We ran EAM (force field) on PtAu8Ag6 [R-3] and found that its conventional cell volume (hexagonal axes, 45 atoms) is 770.0 Å³.
We ran r2SCAN+rVV10 on hexagonal MgS [P63/mmc] and found that its cell volume is 83.80 Å³ and its number of atoms in the cell is 4.
When rhombohedral CsBiF4 [R-3m] is calculated with r²SCAN, the unit cell volume (hexagonal axes) is 356.5 Å³ and the number of formula units Z is 3.
When Tl3NbS2Se2 [Fmm2] is calculated with PBE, the volume of the conventional unit cell is 999.0 Å³ and the number of formula units Z is 4.